First-principles data

Cs3AcV2S8 (space group P-3m1)
functional: r2SCAN+rVV10
average Cs Bader charge: 0.84 e
average Ac Bader charge: 2.08 e
average V Bader charge: 1.64 e
average S Bader charge: -0.98 e

NOSe2Y3 (space group C2/m)
functional: DFT-r2SCAN
average Y Bader charge: 2.04 e
average O Bader charge: -1.44 e
average N Bader charge: -1.86 e
average Se Bader charge: -1.40 e

Pd12PtZn3 (space group P4/mmm)
functional: DFT-r2SCAN
average Pd Bader charge: -0.13 e
average Pt Bader charge: -0.23 e
average Zn Bader charge: 0.58 e

Nb2Si2O8(SO4) (space group Cc)
functional: DFT-r2SCAN
average Nb Bader charge: 3.00 e
average Si Bader charge: 3.34 e
average S Bader charge: 4.17 e
average O Bader charge: -1.40 e

AsBaO5Sc (space group C2/c)
functional: DFT-r2SCAN
average Ba Bader charge: 1.64 e
average Sc Bader charge: 2.13 e
average As Bader charge: 2.81 e
average O Bader charge: -1.32 e

Ni5P2Y (space group Immm)
functional: DFT-r2SCAN
average Y Bader charge: 1.76 e
average Ni Bader charge: -0.08 e
average P Bader charge: -0.68 e

Br2CeCl6Tl3 (space group P2/m)
functional: r2SCAN+rVV10
average Tl Bader charge: 0.81 e
average Ce Bader charge: 2.20 e
average Br Bader charge: -0.46 e
average Cl Bader charge: -0.62 e

double perovskite Ba2ErO6Ru
functional: DFT-r2SCAN
average Ba Bader charge: 1.58 e
average Er Bader charge: 2.15 e
average Ru Bader charge: 2.14 e
average O Bader charge: -1.24 e